Formula, Space group, Functional, Result
Rb2GaAlTe4, "Fddd, no. 70", r2SCAN+rVV10, magnitude of the Ga quadrupole coupling constant 2.10 MHz; highest Ga NQR frequency 1.06 MHz; Vzz at the Al nucleus -0.128 ×10²¹ V/m²; Al-site field-gradient asymmetry parameter 0.74; magnitude of the Al quadrupole coupling constant 0.453 MHz; highest Al NQR frequency 0.125 MHz
Rb2La2PaSe6, C2/m, r2SCAN+rVV10, magnitude of the La quadrupole coupling constant 28.0 MHz; highest La NQR frequency 6.00 MHz